Simulation summary

r2SCAN with HSE06 band edges run on monoclinic MgTa₂Ir₃Sb₃ in #9, Sb-site C, site 4a: 0.25 0.25 0.26 finished: full width at half maximum of the emission band at 300 K for electron capture at charge 0 = 0.19 eV
r2SCAN with HSE06 band edges run on orthorhombic ordered Mg₀.₅Zn₀.₅S in #26, Zn-site Li finished: full width at half maximum of the emission band at 300 K for electron capture at charge 0 = 0.46 eV